Calculated properties

When monoclinic Cu3Si2Sr (space group C2/m, no. 12) is calculated with r2SCAN, the net moment per formula unit is 0.00 μB.
We ran PBEsol+SOC on ScCr2Te4 (space group C2/m) and found that its magnetic moment is 6.70 μB/formula unit.
We ran r2SCAN on hexagonal BBeTi (space group P6_3/mmc, no. 194) and found that its magnetic moment is 0.00 μB/formula unit.
We ran PBEsol on GdFeInO4 (space group I4mm) (remark: another spin order may be lower) and found that its net moment per formula unit is 10.02 μB.
We ran rev-vdW-DF2 on tetragonal F2Sn and found that its total spin moment is 0.00 μB per formula unit.
When tetragonal CHfN3V3 (space group P4/mmm, no. 123) is calculated with r2SCAN (remark: another spin order may be lower), the M_tot is 4.15 μB per formula unit.
When tetragonal Ga2MnO4 (space group I-4, no. 82) is calculated with r2SCAN+U, the total magnetic moment per formula unit is 0.00 μ_B.
When trigonal Cu2HfS3 (space group P31m, no. 157) is calculated with PBE, the magnetic moment is 0.00 μB per formula unit.
When cubic Au2CoSn (space group Fm-3m, no. 225) is calculated with rev-vdW-DF2 (remark: not the ground state; doubtful), the magnetic moment is 1.57 μB per formula unit.
We ran PBE on SrCa2CrO5 (space group I4/mcm) and found that its magnetic moment is 0.00 μB per formula unit.
When monoclinic F48Gd7MoV8 (space group C2/m, no. 12) is calculated with r2SCAN+U (remark: the magnetic order is undecided), the total spin moment per formula unit is 36.00 μB.
We ran PW91 on cubic CrRh3 (space group Pm-3m, no. 221) (remark: other calculations of this phase find no net moment) and found that its total spin moment is 1.25 μB per formula unit.
When rhombohedral Co3Si7Zr (space group R-3c, no. 167) is calculated with PBE, the magnetic moment is 0.00 μB/formula unit.
When cubic CsF6Rb2Ru (space group Fm-3m, no. 225) is calculated with MN15-L (remark: another spin order may be lower), the net magnetic moment is 1.0 μB/formula unit.
When monoclinic O4ScY (space group P2/c, no. 13) is calculated with r2SCAN, the magnetic moment is 0.00 μB per formula unit.
We ran r2SCAN+rVV10 on K2NiF4-type F4MgRb2 and found that its net magnetic moment is 0.00 μB/formula unit.
When hexagonal AlNi3U2 (space group P6_3/mmc, no. 194) is calculated with r2SCAN (remark: another spin order may be lower), the net moment is 3.32 μB/formula unit.
When Co2Ni2Ru3 (space group Cm) is calculated with PBEsol (remark: another spin order may be lower), the net magnetic moment is 1.94 μB per formula unit.
When GdNi2Si2 (space group I4/mmm) is calculated with PBEsol (remark: other calculations of this phase find no net moment), the total magnetic moment per formula unit is 7.12 μB.
We ran r2SCAN+rVV10 on monoclinic O3S (space group Cc, no. 9) and found that its total spin moment is 0.00 μB per formula unit.
When Zr26TiO54 (space group Fm-3m) is calculated with r2SCAN, the total spin moment is 0.00 μB/formula unit.
When monoclinic CdO3Rb4 (space group C2/c, no. 15) is calculated with r2SCAN, the magnetic moment is 0.00 μB/formula unit.
We ran r2SCAN+rVV10 on monoclinic AlAs2LiO7 (space group C2, no. 5) and found that its total magnetic moment is 0.00 μB per formula unit.
When trigonal O6RaRuTe (space group P312, no. 149) is calculated with r2SCAN, the magnetic moment per formula unit is 0.00 μB.